DFT results

formula; symmetry; case; theory; remark; result
HgAg2SiSeS3; Cm; hole-type charge carriers; HSE06 with spin–orbit coupling; -; "thermoelectric power (TEP) at 900 K with doping of 1e+18 per cubic centimetre 709 uV/K; thermoelectric power (TEP) at 900 K with doping of 1e+19 per cubic centimetre 512 uV/K; thermoelectric power (TEP) at 900 K with doping of 1e+20 per cubic centimetre 316 uV/K; thermoelectric power (TEP) at 900 K with doping of 1e+21 per cubic centimetre 138 uV/K"
Ta3LaSr3O12; R3m; hole-type charge carriers; HSE06 with spin–orbit coupling; -; "thermoelectric power (TEP) at 900 K with doping of 1e+18 per cubic centimetre 824 uV/K; thermoelectric power (TEP) at 900 K with doping of 1e+19 per cubic centimetre 626 uV/K; thermoelectric power (TEP) at 900 K with doping of 1e+20 per cubic centimetre 428 uV/K; thermoelectric power (TEP) at 900 K with doping of 1e+21 per cubic centimetre 235 uV/K"
BaIr4S8; C2/m; holes; HSE06 with spin–orbit coupling; -; "thermoelectric power (TEP) at 900 K with doping of 1e+18 per cubic centimetre 778 uV/K; thermoelectric power (TEP) at 900 K with doping of 1e+19 per cubic centimetre 581 uV/K; thermoelectric power (TEP) at 900 K with doping of 1e+20 per cubic centimetre 384 uV/K; thermoelectric power (TEP) at 900 K with doping of 1e+21 per cubic centimetre 198 uV/K"
ordered Hg0.5Zn0.5Se; P-4m2; hole-type charge carriers; HSE06 with spin–orbit coupling; -; "thermoelectric power (TEP) at 900 K with doping of 1e+18 per cubic centimetre 552 uV/K; thermoelectric power (TEP) at 900 K with doping of 1e+19 per cubic centimetre 443 uV/K; thermoelectric power (TEP) at 900 K with doping of 1e+20 per cubic centimetre 259 uV/K; thermoelectric power (TEP) at 900 K with doping of 1e+21 per cubic centimetre 116 uV/K"
beta-BaO2H2; -; mobile electrons; r2SCAN with spin–orbit coupling; -; "thermoelectric power (TEP) at 900 K with doping of 1e+18 per cubic centimetre -532 uV/K; thermoelectric power (TEP) at 900 K with doping of 1e+19 per cubic centimetre -335 uV/K; thermoelectric power (TEP) at 900 K with doping of 1e+20 per cubic centimetre -154 uV/K"
chalcopyrite BeSiAs2; -; mobile electrons; r2SCAN with spin–orbit coupling; -; "thermoelectric power (TEP) at 900 K with doping of 1e+18 per cubic centimetre -652 uV/K; thermoelectric power (TEP) at 900 K with doping of 1e+19 per cubic centimetre -457 uV/K; thermoelectric power (TEP) at 900 K with doping of 1e+20 per cubic centimetre -265 uV/K; thermoelectric power (TEP) at 900 K with doping of 1e+21 per cubic centimetre -109 uV/K"
SbSiTe3; R-3; holes; r2SCAN with spin–orbit coupling; The undoped crystal's own electrons and holes change the coefficient by 10 μV/K or more up to 10¹⁸ per cm³ at 600 K and up to 10¹⁹ at 900 K, and the second set's often at heavier doping and lower temperature too. Those values hang on the gap, and on giving electrons and holes the same relaxation time. r2SCAN usually makes a gap too narrow. HSE06 gives these bands a gap of 0.66 eV; "thermoelectric power (TEP) at 900 K with doping of 1e+18 per cubic centimetre 36 uV/K; thermoelectric power (TEP) at 900 K with doping of 1e+19 per cubic centimetre 372 uV/K; thermoelectric power (TEP) at 900 K with doping of 1e+20 per cubic centimetre 240 uV/K; thermoelectric power (TEP) at 900 K with doping of 1e+21 per cubic centimetre 84 uV/K"
BiGa3B4O12; R32; hole-type charge carriers; HSE06 with spin–orbit coupling; -; "thermoelectric power (TEP) at 900 K with doping of 1e+18 per cubic centimetre 759 uV/K; thermoelectric power (TEP) at 900 K with doping of 1e+19 per cubic centimetre 560 uV/K; thermoelectric power (TEP) at 900 K with doping of 1e+20 per cubic centimetre 363 uV/K; thermoelectric power (TEP) at 900 K with doping of 1e+21 per cubic centimetre 171 uV/K"
SnYF7; P2_1/c; hole-type charge carriers; HSE06 with spin–orbit coupling; The holes are so heavy that they may hop rather than move in bands, which the calculation assumes; "thermoelectric power (TEP) at 900 K with doping of 1e+18 per cubic centimetre 867 uV/K; thermoelectric power (TEP) at 900 K with doping of 1e+19 per cubic centimetre 669 uV/K; thermoelectric power (TEP) at 900 K with doping of 1e+20 per cubic centimetre 470 uV/K; thermoelectric power (TEP) at 900 K with doping of 1e+21 per cubic centimetre 274 uV/K"
CdLiBO3; P-1; mobile electrons; r2SCAN with spin–orbit coupling; -; "thermoelectric power (TEP) at 900 K with doping of 1e+18 per cubic centimetre -544 uV/K; thermoelectric power (TEP) at 900 K with doping of 1e+19 per cubic centimetre -347 uV/K; thermoelectric power (TEP) at 900 K with doping of 1e+20 per cubic centimetre -164 uV/K"
GeP2S6; R3; mobile electrons; r2SCAN with spin–orbit coupling; The undoped crystal's own electrons and holes change the coefficient by 10 μV/K or more up to 10¹⁸ per cm³ at 900 K, and the second set's often at heavier doping and lower temperature too. Those values hang on the gap, and on giving electrons and holes the same relaxation time. r2SCAN usually makes a gap too narrow. HSE06 gives these bands a gap of 1.79 eV; "thermoelectric power (TEP) at 900 K with doping of 1e+18 per cubic centimetre -606 uV/K; thermoelectric power (TEP) at 900 K with doping of 1e+19 per cubic centimetre -520 uV/K; thermoelectric power (TEP) at 900 K with doping of 1e+20 per cubic centimetre -328 uV/K; thermoelectric power (TEP) at 900 K with doping of 1e+21 per cubic centimetre -145 uV/K"
HgCs2Se2; Pbam; hole-type charge carriers; HSE06 with spin–orbit coupling; -; "thermoelectric power (TEP) at 900 K with doping of 1e+18 per cubic centimetre 786 uV/K; thermoelectric power (TEP) at 900 K with doping of 1e+19 per cubic centimetre 588 uV/K; thermoelectric power (TEP) at 900 K with doping of 1e+20 per cubic centimetre 390 uV/K; thermoelectric power (TEP) at 900 K with doping of 1e+21 per cubic centimetre 196 uV/K"